DFT results

Task: estimate the MACE-MPA-0 (machine-learned potential) result for monoclinic LaTaO4 (P21/c).
Answer: conventional cell volume (Z = 4) 334.9 Å³

Q: What does PET-MAD-S 1.6 (machine-learned potential) give for CdHg3SeTe3 (R3m)?
A: The unit cell volume (hexagonal axes) is 814.5 Å³ and the number of formula units Z is 3.

Task: estimate the r2SCAN result for V2GaAl5 (P-4m2).
Answer: unit cell volume (8 atoms) 114.9 Å³

Q: What does rVV10 give for BiSb2Te4 (R-3m)?
A: The volume of the unit cell (hexagonal axes) is 727.0 Å³ and the number of atoms in the cell is 21.

Task: estimate the PBE result for B2SbN (P-4m2).
Answer: cell volume (Z = 1) 48.34 Å³

Task: estimate the PBE result for CuS (copper(II) sulfide) (Fm-3m).
Answer: volume of the conventional unit cell (8 atoms) 116.9 Å³

Q: What does HSE06 give for W2RhAl (I4/mmm)?
A: The unit-cell volume is 118.0 Å³ and the number of atoms in the cell is 8.

Task: estimate the MACE-MPA-0 (machine-learned potential) result for tetragonal indium monotelluride (I4/mcm).
Answer: unit cell volume 541.7 Å³ and number of atoms in the cell 16

Q: What does r2SCAN give for SrY3HfN5 (P3m1)?
A: The conventional cell volume is 146.6 Å³ and the number of formula units Z is 1.

Task: estimate the HSE06 result for RhNi2Sn (P4/mmm).
Answer: unit cell volume 54.66 Å³ and number of atoms in the cell 4

Q: What does r2SCAN give for Ag2IrGa (P4/nmm)?
A: The unit cell volume (8 atoms) is 126.8 Å³.

Q: What does MACE-MPA-0 (machine-learned potential) give for LaBiScAlO6 (I-4)?
A: The unit-cell volume (20 atoms) is 244.8 Å³ and the volume per atom is 12.24 Å³.

Q: What does r2SCAN+rVV10 give for CsNbW2Se6 (P-62m)?
A: The unit cell volume (Z = 1) is 272.3 Å³ and the volume per atom is 27.23 Å³.

Task: estimate the r2SCAN result for La2Ir4CuSb3 (P-4m2).
Answer: unit-cell volume 207.4 Å³ and number of formula units Z 1

Task: estimate the PBEsol result for HfTiV10 (C2/m).
Answer: unit cell volume 334.3 Å³ and number of formula units Z 2

Task: estimate the PBEsol result for ZrGe2O6 (P-31m).
Answer: cell volume V 94.24 Å³ and number of atoms in the cell 9

Q: What does r2SCAN+rVV10 give for CdZn2Be2Te5 (C2)?
A: The conventional cell volume (Z = 2) is 534.6 Å³.

Task: estimate the WC result for AuNi (P4/mmm).
Answer: unit cell volume (2 atoms) 27.52 Å³ and volume per atom 13.76 Å³

Q: What does MACE-MPA-0 (machine-learned potential) give for CaMn2Si4O12 (C2)?
A: The unit cell volume is 443.2 Å³ and the number of formula units Z is 2.

Task: estimate the r2SCAN result for 1T-PtS2 (P-3m1).
Answer: conventional cell volume 61.23 Å³ and number of formula units Z 1

Task: estimate the r2SCAN result for orthorhombic TbPdAl.
Answer: volume of the conventional unit cell (12 atoms) 237.8 Å³ and volume per atom 19.82 Å³

Task: estimate the r2SCAN+rVV10 result for PbYO2Br (I4mm).
Answer: conventional cell volume (Z = 2) 201.1 Å³

Q: What does PET-OMat-S (machine-learned potential) give for Fe2As (P4/nmm)?
A: The unit cell volume (6 atoms) is 80.20 Å³ and the volume per atom is 13.37 Å³.

Task: estimate the r2SCAN result for MgZr2SiSb2 (P-4m2).
Answer: conventional cell volume (6 atoms) 133.1 Å³